Computed values

tetragonal FePd₃ (space group I4/mmm) | r²SCAN | volume of the unit cell (Z = 2) 115.0 Å³
NaSnAs (space group P63mc) | r2SCAN+rVV10 | volume of the conventional unit cell (6 atoms) 163.3 Å³
rhombohedral In₄BAsSb₄ (space group R3m) | GGA-PBE | cell volume V (hexagonal axes, Z = 3) 943.2 Å³
orthorhombic Ga₄N₃As (space group Pmm2) | MS0 | conventional cell volume 109.2 Å³ | number of atoms in the cell 8 | volume per atom 13.65 Å³
orthorhombic PtNiGeSi (space group Pmn2₁) | GGA-PBE | cell volume V 117.3 Å³ | number of formula units Z 2
orthorhombic EuSeO₄ (space group Cmcm) | r²SCAN | volume of the unit cell 390.0 Å³ | number of formula units Z 4
orthorhombic Ba₂Sr₃Pd (space group Immm) | MS0 | unit cell volume 623.0 Å³ | number of formula units Z 2
tetragonal BaSnO₂ (space group P4mm) | optB88-vdW | unit cell volume 76.63 Å³ | number of formula units Z 1